First-principles data

Crystal, Space group, Functional, Remark, Result
LaScO3, "R-3, No. 148", DFT-PBEsol, -, "volume of the unit cell (hexagonal axes, Z = 6) 421.7 Å³"
MgZnSn2O6, R3, DFT-PBEsol, -, conventional cell volume (hexagonal axes) 341.5 Å³; number of formula units Z 3
CuPt-ordered GaAlAs2, -, GFN1-xTB (tight binding), -, unit cell volume (hexagonal axes) 273.9 Å³; number of atoms in the cell 12
TiO2, "P42/nmc, No. 137", DFT-PBE, doubtful, cell volume V 61.20 Å³; number of formula units Z 2
alpha-Al, -, DFT-PBE, -, cell volume 65.96 Å³; number of atoms in the cell 4
AcAl2, P6/mmm, DFT-PBEsol, -, conventional cell volume (Z = 1) 80.94 Å³
MoSTe, R3m, DFT (LDA), -, cell volume V (hexagonal axes) 180.7 Å³; number of atoms in the cell 9
Bi2Ga4O9, Pbam, DFT-r2SCAN, -, unit cell volume 390.9 Å³; number of atoms in the cell 30
Ba3Br2Cl4, Amm2, optB88-vdW, -, volume of the conventional unit cell (Z = 2) 575.2 Å³
Ba3I2F4, "I4/mmm, No. 139", DFT-r2SCAN, -, conventional cell volume 478.3 Å³; number of formula units Z 2; volume per atom 26.57 Å³
MgZnO2, "I-42d, No. 122", PBE+D3(BJ), -, unit-cell volume 193.9 Å³; number of formula units Z 4
Sc2SnS, "R-3m, No. 166", DFT-PBE, -, "unit cell volume (hexagonal axes, 12 atoms) 251.0 Å³; volume per atom 20.92 Å³"
LiNO3, "R-3c, No. 167", DFT-PBE, -, "unit cell volume (hexagonal axes, Z = 6) 301.2 Å³"
Cd6S2Se3Te, "Cm, No. 8", DFT-HSE06, -, volume of the unit cell (24 atoms) 690.5 Å³
Pt3Tl, "Pm-3m, No. 221", DFT-HSE06, -, unit cell volume (4 atoms) 66.41 Å³
Cd3Mg3S4Se2, "P3m1, No. 156", MACE-MPA-0 (machine-learned potential), -, unit-cell volume (Z = 1) 312.9 Å³
Rh4SbAs3Se4, R3, DFT-PBEsol, -, "unit-cell volume (hexagonal axes, Z = 3) 643.8 Å³"
trigonal Ti2C, "R-3m, No. 166", DFT-r2SCAN, -, volume of the unit cell (hexagonal axes) 118.7 Å³; number of atoms in the cell 9
TiMoSb, "I4mm, No. 107", MACE-MPA-0 (machine-learned potential), -, volume of the unit cell (Z = 2) 104.8 Å³
Ca6Cd2N, "Fm-3m, No. 225", BEEF-vdW, -, volume of the conventional unit cell 1065 Å³; number of atoms in the cell 36
cubic Cu2Se, -, DFT-r2SCAN, -, cell volume V (12 atoms) 192.8 Å³
TlSe-type InGaSe2, -, PET-OMAD-S (machine-learned potential), -, unit cell volume 393.5 Å³; number of formula units Z 4
B1 YS, -, DFT-PBEsol, -, conventional cell volume 162.6 Å³; number of formula units Z 4
ZrTi2MoGe2, "P4mm, No. 99", DFT-PBEsol, -, unit cell volume (6 atoms) 97.37 Å³